Computed values

| Compound | Case | Method | Remark | Lowest stable q [e] |
|---|---|---|---|---|
| diamond (C) | substitutional S complexed with substitutional O | HSE | O_C–S_C(-2) has rearranged away from the named sites; shallow levels aren't counted | -2 |